First-principles data

Calculations on Al₂HgS₄ in P4̄2c, no. 112 with r2SCAN+rVV10 yield a cell volume of 625.2 Å³, a number of atoms in the cell of 28 and a volume per atom of 22.33 Å³.
Calculations on LiCa3Si2N5 in C2/c with r2SCAN meta-GGA yield a cell volume of 1084 Å³, a number of formula units Z of 8 and a volume per atom of 12.32 Å³.
Calculations on KBrO₃ (potassium bromate) in R3m, no. 160 with r2SCAN meta-GGA yield a cell volume (hexagonal axes) of 253.8 Å³ and a number of formula units Z of 3.
With r2SCAN+rVV10, we obtain for AgS in Cmcm a cell volume of 516.0 Å³ and a number of atoms in the cell of 24.